| Crystal | Symmetry | Method | Result |
|---|---|---|---|
| Ti₄Ba₂O₉F₂ | C2/m, no. 12 | DFT-r2SCAN | n-type DOS effective mass 5.8 m₀; effective density of states for electrons at T = 300 K 3.5e+20 cm^-3; energy difference between the first and second conduction bands 0.20 eV; hole effective mass 6.2 m₀; DOS effective mass m*_DOS (holes) 12 m₀; 300 K effective density of valence-band states NV 1.1e+21 cm^-3 |
| YBaS₂ | R3̄m, no. 166 | r2SCAN+rVV10 | ΔHf -2.37 eV per atom |
| film of TiSi₂(021) [Cmcm] on Hf₅Ge₃(101̄0) | - | r2SCAN+rVV10 | work of separation per unit area 3.59 J/m2; shortest interatomic distance across the interface 2.51 Å; CPD 1.24 eV |
| ScRuGe | Pnma | DFT-r2SCAN | distance between the nearest ruthenium and germanium atoms 2.47 Å; distance between the nearest scandium and ruthenium atoms 2.81 Å |